According to r²SCAN, Sr2MgOsO6 (I4/m) has a vibrational entropy (50 K) of 17 J/(mol K), a vibrational entropy (100 K) of 62 J/(mol K), a vibrational entropy (200 K) of 151 J/(mol K), a vibrational entropy (298 K) of 224 J/(mol K), a vibrational entropy (600 K) of 377 J/(mol K) and a vibrational entropy (1000 K) of 499 J/(mol K).
At the r²SCAN level, IrSbTe (P213) shows a vibrational entropy (50 K) of 8.7 J/(mol K), a vibrational entropy (100 K) of 33.6 J/(mol K), a vibrational entropy (200 K) of 75.3 J/(mol K), a vibrational entropy (298 K) of 103.2 J/(mol K), a vibrational entropy (600 K) of 153.9 J/(mol K) and a vibrational entropy (1000 K) of 192.0 J/(mol K).
According to r²SCAN, CaMoN3 (C2/m) has a vibrational entropy (50 K) of 4.5 J/(mol K), a vibrational entropy (100 K) of 21.0 J/(mol K), a vibrational entropy (200 K) of 59.0 J/(mol K), a vibrational entropy (298 K) of 91.5 J/(mol K), a vibrational entropy (600 K) of 164.0 J/(mol K) and a vibrational entropy (1000 K) of 224.0 J/(mol K).
According to r²SCAN, wolframite indium tantalate (InTaO4) has a vibrational entropy (50 K) of 7.2 J/(mol K), a vibrational entropy (100 K) of 28.8 J/(mol K), a vibrational entropy (200 K) of 75.6 J/(mol K), a vibrational entropy (298 K) of 116.4 J/(mol K), a vibrational entropy (600 K) of 205.2 J/(mol K) and a vibrational entropy (1000 K) of 277.8 J/(mol K).